InGa3N4 [Cm, no. 8] was studied in r2SCAN+SOC, where its valence-band spin splitting equals 0.00 meV and its CB spin splitting equals 0.00 meV.